Zr4BSe3 [R3m] was studied in r2SCAN, harmonic, where its min. optical phonon freq. at Γ (DFT-r2SCAN, neg. if imag.) equals 92 cm⁻¹, its max. phonon frequency at q = 0 (r2SCAN, without NAC) equals 529 cm⁻¹, its ω_min at cell-doubling q-points (r2SCAN, negative if imaginary) equals -40 cm⁻¹, its phonon ω_min (r2SCAN, negative if imaginary, else 0) equals -40 cm⁻¹ and its highest phonon frequency calculated with r2SCAN equals 575 cm⁻¹.
Within r2SCAN, harmonic, Mg2H(BH4)3 [C2] is found to have a min. optical phonon freq. at Γ (DFT-r2SCAN, neg. if imag.) of 70 cm⁻¹, a max. phonon frequency at q = 0 (r2SCAN, without NAC) of 2458 cm⁻¹, an ω_min at cell-doubling q-points (r2SCAN, negative if imaginary) of 11 cm⁻¹, a phonon ω_min (r2SCAN, negative if imaginary, else 0) of 0 cm⁻¹, a highest phonon frequency calculated with r2SCAN of 2465 cm⁻¹ and an average phonon frequency (r2SCAN) of 1067 cm⁻¹.
LaPtGe [P-6m2] was studied in r2SCAN, harmonic, where its min. optical phonon freq. at Γ (DFT-r2SCAN, neg. if imag.) equals 81 cm⁻¹, its max. phonon frequency at q = 0 (r2SCAN, without NAC) equals 203 cm⁻¹, its ω_min at cell-doubling q-points (r2SCAN, negative if imaginary) equals 43 cm⁻¹, its phonon ω_min (r2SCAN, negative if imaginary, else 0) equals 0 cm⁻¹, its highest phonon frequency calculated with r2SCAN equals 216 cm⁻¹ and its average phonon frequency (r2SCAN) equals 107 cm⁻¹.
ZnAl2GeN4 [I-42m] (element: Ge) was studied in r2SCAN+rVV10, harmonic, where its min. optical phonon freq. at Γ (DFT-r2SCAN, neg. if imag.) equals 195 cm⁻¹, its max. phonon frequency at q = 0 (r2SCAN, without NAC) equals 750 cm⁻¹, its ω_min at cell-doubling q-points (r2SCAN, negative if imaginary) equals 143 cm⁻¹, its phonon ω_min (r2SCAN, negative if imaginary, else 0) equals 0 cm⁻¹, its highest phonon frequency calculated with r2SCAN equals 863 cm⁻¹ and its average phonon frequency (r2SCAN) equals 477 cm⁻¹.
Within r2SCAN+rVV10, harmonic, Sb2TeI2O15 [R3c] (element: Sb) is found to have a min. optical phonon freq. at Γ (DFT-r2SCAN, neg. if imag.) of 77 cm⁻¹, a max. phonon frequency at q = 0 (r2SCAN, without NAC) of 893 cm⁻¹, an ω_min at cell-doubling q-points (r2SCAN, negative if imaginary) of 39 cm⁻¹, a phonon ω_min (r2SCAN, negative if imaginary, else 0) of 0 cm⁻¹, a highest phonon frequency calculated with r2SCAN of 893 cm⁻¹ and an average phonon frequency (r2SCAN) of 418 cm⁻¹.
Within r2SCAN, harmonic, Li2PtNbO2 [P-6m2] is found to have a min. optical phonon freq. at Γ (DFT-r2SCAN, neg. if imag.) of 48 cm⁻¹, a max. phonon frequency at q = 0 (r2SCAN, without NAC) of 673 cm⁻¹, an ω_min at cell-doubling q-points (r2SCAN, negative if imaginary) of 30 cm⁻¹, a phonon ω_min (r2SCAN, negative if imaginary, else 0) of 0 cm⁻¹, a highest phonon frequency calculated with r2SCAN of 675 cm⁻¹ and an average phonon frequency (r2SCAN) of 339 cm⁻¹.
Within r2SCAN, harmonic, Sr2Pb [P63/mmc] is found to have a min. optical phonon freq. at Γ (DFT-r2SCAN, neg. if imag.) of 40 cm⁻¹, a max. phonon frequency at q = 0 (r2SCAN, without NAC) of 139 cm⁻¹, an ω_min at cell-doubling q-points (r2SCAN, negative if imaginary) of -38 cm⁻¹, a phonon ω_min (r2SCAN, negative if imaginary, else 0) of -38 cm⁻¹ and a highest phonon frequency calculated with r2SCAN of 154 cm⁻¹.
Nb2O5 [C2/m] was studied in r2SCAN+rVV10, harmonic, where its min. optical phonon freq. at Γ (DFT-r2SCAN, neg. if imag.) equals 123 cm⁻¹, its max. phonon frequency at q = 0 (r2SCAN, without NAC) equals 866 cm⁻¹, its ω_min at cell-doubling q-points (r2SCAN, negative if imaginary) equals 44 cm⁻¹, its phonon ω_min (r2SCAN, negative if imaginary, else 0) equals 0 cm⁻¹, its highest phonon frequency calculated with r2SCAN equals 984 cm⁻¹ and its average phonon frequency (r2SCAN) equals 386 cm⁻¹. Experiment gives it a highest zone-centre phonon of 995 cm⁻¹ (N, 298 K).
TiTc3 [P4/mmm] was studied in r2SCAN, harmonic, where its min. optical phonon freq. at Γ (DFT-r2SCAN, neg. if imag.) equals 155 cm⁻¹, its max. phonon frequency at q = 0 (r2SCAN, without NAC) equals 275 cm⁻¹, its ω_min at cell-doubling q-points (r2SCAN, negative if imaginary) equals 80 cm⁻¹, its phonon ω_min (r2SCAN, negative if imaginary, else 0) equals -54 cm⁻¹ and its highest phonon frequency calculated with r2SCAN equals 334 cm⁻¹.
Within r2SCAN+D4, harmonic, LiAlSi2O6 [I-4] is found to have a min. optical phonon freq. at Γ (DFT-r2SCAN, neg. if imag.) of 89 cm⁻¹, a max. phonon frequency at q = 0 (r2SCAN, without NAC) of 1130 cm⁻¹, an ω_min at cell-doubling q-points (r2SCAN, negative if imaginary) of 53 cm⁻¹, a phonon ω_min (r2SCAN, negative if imaginary, else 0) of 0 cm⁻¹, a highest phonon frequency calculated with r2SCAN of 1172 cm⁻¹ and an average phonon frequency (r2SCAN) of 524 cm⁻¹.
Within r2SCAN, harmonic, NaBa3SbO6 [R-3c] (element: Sb) is found to have a min. optical phonon freq. at Γ (DFT-r2SCAN, neg. if imag.) of 80 cm⁻¹, a max. phonon frequency at q = 0 (r2SCAN, without NAC) of 609 cm⁻¹, an ω_min at cell-doubling q-points (r2SCAN, negative if imaginary) of 60 cm⁻¹, a phonon ω_min (r2SCAN, negative if imaginary, else 0) of 0 cm⁻¹, a highest phonon frequency calculated with r2SCAN of 615 cm⁻¹ and an average phonon frequency (r2SCAN) of 268 cm⁻¹.